Hf3MoRu2 (P4/mmm) by r2SCAN => unit cell volume (6 atoms) 103.7 Å³
LaYO4 (Cm) by r2SCAN => unit cell volume 169.7 Å³, number of formula units Z 2, volume per atom 14.14 Å³
SrMg3PbN4 (Cm, no. 8) by PET-OMat-S (machine-learned potential) => unit cell volume (Z = 2) 271.6 Å³, volume per atom 15.09 Å³
LiCN (R3m, no. 160) by PET-OMat-S (machine-learned potential) => unit cell volume (hexagonal axes, Z = 3) 130.6 Å³
beta-Zr by SevenNet-0 (machine-learned potential) => unit cell volume (2 atoms) 46.13 Å³
Ca2MnBr6 (R-3, no. 148) by r2SCAN+rVV10 => unit cell volume (hexagonal axes) 817.9 Å³, number of atoms in the cell 27
La6PtSb2 (P-62m, no. 189) by r2SCAN+rVV10 => unit cell volume (9 atoms) 281.3 Å³, volume per atom 31.26 Å³
rock-salt SnSe (Fm-3m) by TPSS => unit cell volume (Z = 4) 219.8 Å³
NbWMoS6 (P3m1, no. 156) by vdW-DF3-opt1 => unit cell volume (Z = 1) 161.4 Å³
WNbS2Te2 (Cm, no. 8) by rVV10 => unit cell volume (Z = 2) 279.2 Å³, volume per atom 23.27 Å³
Ti11Ni4 (P42/mnm, no. 136) by r2SCAN => unit cell volume 444.0 Å³, number of formula units Z 2
Cu by PET-OMat-S (machine-learned potential) => unit cell volume 47.13 Å³, number of atoms in the cell 4, volume per atom 11.78 Å³
Ca3MgGa16 (Pm, no. 6) by PBEsol => unit cell volume (Z = 1) 393.8 Å³
MnFePtPd (Pmmm, no. 47) by LDA (remark: not the ground state) => unit cell volume 51.73 Å³, number of formula units Z 1
Tl2S (P-3m1, no. 164) by HSE06+D3 => unit cell volume (3 atoms) 86.85 Å³
zinc-blende CdSe (F-43m, no. 216) by PET-MAD-S 1.6+D3(BJ) (machine-learned potential) => unit cell volume 226.9 Å³, number of atoms in the cell 8, volume per atom 28.36 Å³
Nb3B2 (P4/mbm, no. 127) by MACE-MPA-0 (machine-learned potential) => unit cell volume (10 atoms) 128.1 Å³, volume per atom 12.81 Å³
YGa (Cmcm, no. 63) by r2SCAN+rVV10 => unit cell volume (8 atoms) 189.2 Å³, volume per atom 23.65 Å³
Rb2CdIn4As (P4mm, no. 99) by r2SCAN => unit cell volume 496.5 Å³, number of atoms in the cell 16
Tl3OCl (C2/m, no. 12) by rVV10 => unit cell volume (Z = 4) 521.9 Å³
CsCl-type ScAl by SCAN => unit cell volume (Z = 1) 38.08 Å³
InAl4AsSb4 (R3m) by HSE06 => unit cell volume (hexagonal axes) 872.5 Å³, number of formula units Z 3, volume per atom 29.08 Å³
Ni6RuZn (P4/mmm, no. 123) by r2SCAN => unit cell volume (Z = 1) 90.32 Å³
Sc5GeS5 (C2/m, no. 12) by r2SCAN => unit cell volume (Z = 2) 436.7 Å³, volume per atom 19.85 Å³
InAlSe2 (C2/c, no. 15) by HSE06 => unit cell volume 447.4 Å³, number of atoms in the cell 16
RbKMgCl4 (I4mm) by PET-OMat-S (machine-learned potential) => unit cell volume (14 atoms) 407.9 Å³
NaMnCrO4 (Imma, no. 74) by r2SCAN+U => unit cell volume (28 atoms) 300.7 Å³
CsUNbO6 (P21/c, no. 14) by r2SCAN => unit cell volume (Z = 4) 685.1 Å³
Zr4CAs4 (I4/mmm) by SevenNet-0 (machine-learned potential) => unit cell volume (Z = 2) 484.9 Å³
Ti3Nb2C2N3 (Imm2, no. 44) by r2SCAN => unit cell volume 205.6 Å³, number of formula units Z 2
CrB-type CaSi (Cmcm, no. 63) by PBEsol => unit cell volume 185.0 Å³, number of atoms in the cell 8
InAlGa2P3As (Pm) by MS2 => unit cell volume (8 atoms) 178.9 Å³, volume per atom 22.37 Å³